DFT results

W2Co3Cu [R-3m] / LAK (remark: another spin order may be lower) / net magnetic moment 7.14 μB per formula unit
Mn3FeC4 [Pmm2] / DFT-HSE06 (remark: doubtful: the cell isn't fully relaxed; another spin order may be lower) / total magnetic moment 12.04 μB per formula unit
Ti$_{3}$CrC$_{4}$ [P6$_{3}$/mmc] / DFT-r2SCAN / magnetic moment 0.00 μB/formula unit
KPbAs [Pnma] / r²SCAN+rVV10 / magnetic moment per formula unit 0.00 μB
Co$_{7}$Ni [Fm$\bar{3}$m] / revTPSS / magnetic moment 12.61 μB/formula unit
SrCuAu [P-6m2] / r²SCAN+rVV10 / total spin moment 0.00 μB/formula unit
Ag3PdNi [P2/m] / DFT-HSE06 (remark: doubtful; another spin order may be lower) / total spin moment per formula unit 1.02 μB
NaMnGe$_{2}$O$_{6}$ [C2/c] / DFT-r2SCAN / net magnetic moment 4.0 μB/formula unit
Ag$_{3}$SbS$_{4}$ [Pmn2$_{1}$] / DFT-HSE06 / magnetic moment per formula unit 0.00 μB
MgBeS2 [Pna21] / DFT-HSE06 / net magnetic moment 0.00 μB per formula unit
InCrV$_{2}$O$_{8}$ [C2/m] / DFT-PBEsol (remark: another spin order may be lower) / total magnetic moment 3.0 μB per formula unit
Li$_{4}$ScMn$_{3}$O$_{8}$ [C2/m] / DFT-r2SCAN (remark: another spin order may be lower) / total magnetic moment 4.0 μB per formula unit
BiCrBr$_{6}$ [C2] / DD-RSH-CAM / total spin moment 3.00 μB/formula unit
Rb$_{3}$AuPb$_{4}$H$_{2}$ [Cm] / r²SCAN+rVV10 / total magnetic moment 0.00 μB/formula unit
ZrNiP2 [P4/nmm] / DFT-r2SCAN / total magnetic moment per formula unit 0.00 μB
yttrium oxytelluride [P$\bar{3}$m1] / r²SCAN+rVV10 / total spin moment 0.00 μB per formula unit
monoclinic GaAlO$_{3}$ / DFT-PBE / total spin moment per formula unit 0.00 μB
RbMgFeF$_{6}$ [Imma] / r²SCAN+U / magnetic moment 0.00 μB/formula unit
Mg$_{3}$In$_{2}$S$_{6}$ [R3] / DFT-r2SCAN / magnetic moment 0.00 μB per formula unit
Y$_{2}$MnFeO$_{6}$ [Fm$\bar{3}$m] / DFT-PBEsol (remark: another spin order may be lower) / magnetic moment per formula unit 6.98 μB
diantimony trioxide [Iba2] / DFT-r2SCAN / magnetic moment per formula unit 0.00 μB
zircon-type praseodymium chromate(V) / v2-sregTM (remark: other calculations of this phase find no net moment) / magnetic moment per formula unit 3.0 μB
krypton difluoride [P2$_{1}$/c] / r²SCAN+rVV10 / magnetic moment 0.00 μB per formula unit
Ru3CoPt2Ni2 [Pmmm] / TM (remark: another spin order may be lower) / net moment per formula unit 3.67 μB